DFT results

[r2SCAN+rVV10] Sc5HfN5 (C2/m): cell volume = 273.7 Å³, number of atoms in the cell = 22